DFT results

sodium platinum sulfide (Na2PtS2) (space group Cmc21, #36) was studied in HSE06+D3 (remark: with a line 85% as strong at 95 cm⁻¹), where its wavenumber of the most intense Raman band calculated with HSE06 equals 380 cm^-1.